First-principles data

Formula; Symmetry; Case; Method; Remark; Result; experiment
CuIrS2; P21/m; -; r²SCAN; has imaginary modes; "min. phonon freq. (imag. as negative) -16 cm^-1; frequency of the highest phonon mode 462 cm^-1"; -
NaIr3B2; P6/mmm; -; r²SCAN; -; g(EF) 0.36 per eV per atom; -
CsIn3O5; Pnma; -; r²SCAN; without LO-TO splitting; highest phonon wavenumber at q = 0 (without LO–TO splitting) 639 cm^-1; -
ScTa3Nb4; P4/mmm; -; LDA; -; calculated energy gap 0.00 eV; -
La2Pd2PBiO2; P4mm; at 10 GPa; PET-OMAD-S (machine-learned potential); -; frequency of the lowest Γ-point optical mode (negative values denote imaginary frequencies) -58.07 cm^-1; -
Sr5CaAg2; Immm; -; r²SCAN; -; g(EF) 0.76 per eV per atom; -
Sn2Sb2Se5; P-3m1; -; r2SCAN+rVV10; -; "formation energy relative to the convex hull 30 meV/atom; cohesive energy Ec 3.24 eV per atom; density ρ 5.98 g/cm³; ΔEf with SOC -0.333 eV per atom"; Sn2Sb2Se5 (phase not stated): formation enthalpy = -338.6 kJ/mol (298 K, EMF)
Cs3SrCd2F9; P-3m1; -; r²SCAN; -; "electron effective mass in the ab plane 0.49 m_0; effective mass of electrons along the crystallographic c axis 0.60 m_0"; -